First-principles data

crystal; space group; functional; atomization energy per atom [eV per atom]; theoretical density [g/cm^3]
K2Y2UTe6; C2/m; r²SCAN+rVV10; 4.32; 5.04